First-principles data

crystal, symmetry, functional, result
LiNbO3-type lithium tantalate, -, B3LYP, unit cell volume (hexagonal axes) 322.5 Å³; number of atoms in the cell 30; volume per atom 10.75 Å³
triclinic Co3MoSiGe3, P1, PET-OMat-S (machine-learned potential), unit cell volume 105.8 Å³; number of formula units Z 1
cubic V2W, Fd-3m, DFT-PBEsol, cell volume V 331.6 Å³; number of formula units Z 8; volume per atom 13.82 Å³
monoclinic SnGeS3, P21/c, HSEsol, unit cell volume 501.0 Å³; number of formula units Z 4; volume per atom 25.05 Å³